First-principles data

Formula & Space group & Theory & Result \\
\hline
InGa3Al2N6 & Cm & PBEsol & unit cell volume (24 atoms) 280.9 Å³ \\
HfTi$_{4}$C$_{4}$P & I4/mmm & MACE-MPA-0 (machine-learned potential) & unit cell volume 237.3 Å³; number of atoms in the cell 20 \\